DFT (r2SCAN) predicts that Fe2Co (Cmmm) has a cobalt electric field gradient (Vzz) of 0.40 ×10²¹ V/m², an EFG asymmetry (Co) of 0.09, a magnitude of e²qQ/h at the Co site of 4.08 MHz and a highest zero-field quadrupole resonance frequency of the Co nuclei of 0.874 MHz.
DFT (r2SCAN) gives the La-Rh-Cu compound La2RhCu2 (C2/m) a rhodium electric field gradient (Vzz) of -12.3 ×10²¹ V/m² and an EFG asymmetry (Rh) of 0.65.
DFT (r2SCAN) predicts that LuIrH3 (lutetium iridium hydride) (Cmcm) has a lutetium electric field gradient (Vzz) of 7.54 ×10²¹ V/m², an EFG asymmetry (Lu) of 0.62, a magnitude of e²qQ/h at the Lu site of 636 MHz and a highest zero-field quadrupole resonance frequency of the Lu nuclei of 131 MHz.
r²SCAN+U predicts that Rb4NpO5 (rubidium neptunium oxide) (I4) has a rubidium electric field gradient (Vzz) of 7.88 ×10²¹ V/m², an EFG asymmetry (Rb) of 0.71, a magnitude of e²qQ/h at the Rb site of 25.4 MHz and a highest zero-field quadrupole resonance frequency of the Rb nuclei of 13.7 MHz.
DFT (r2SCAN) gives the Y-In-Al compound Y5In3Al (P63/mcm) an indium electric field gradient (Vzz) of -11.4 ×10²¹ V/m², an EFG asymmetry (In) of 0.19, a magnitude of e²qQ/h at the In site of 212 MHz, a highest zero-field quadrupole resonance frequency of the In nuclei of 35.3 MHz, an aluminum electric field gradient (Vzz) of -0.08 ×10²¹ V/m² and an EFG asymmetry (Al) of 0.00.
r²SCAN+rVV10 gives Rb3U3VS8 (rubidium uranium vanadium sulfide) (R-3m) a rubidium electric field gradient (Vzz) of -7.01 ×10²¹ V/m², an EFG asymmetry (Rb) of 0.45, a magnitude of e²qQ/h at the Rb site of 22.6 MHz, a highest zero-field quadrupole resonance frequency of the Rb nuclei of 11.7 MHz, a vanadium electric field gradient (Vzz) of -1.51 ×10²¹ V/m² and an EFG asymmetry (V) of 0.00.
DFT (r2SCAN) gives Sc2RhPt3Si4 (scandium rhodium platinum silicide) (P-4m2) a scandium electric field gradient (Vzz) of 1.90 ×10²¹ V/m², an EFG asymmetry (Sc) of 0.12, a magnitude of e²qQ/h at the Sc site of 10.1 MHz, a highest zero-field quadrupole resonance frequency of the Sc nuclei of 2.16 MHz, a rhodium electric field gradient (Vzz) of -3.17 ×10²¹ V/m² and an EFG asymmetry (Rh) of 0.00.
DFT (r2SCAN) predicts that the Zr-Rh-Pd-Au compound ZrRhPdAu (Pmmm) has a zirconium electric field gradient (Vzz) of -0.61 ×10²¹ V/m², a magnitude of e²qQ/h at the Zr site of 2.61 MHz, a highest zero-field quadrupole resonance frequency of the Zr nuclei of 0.782 MHz, a rhodium electric field gradient (Vzz) of -8.98 ×10²¹ V/m² and an EFG asymmetry (Rh) of 0.02.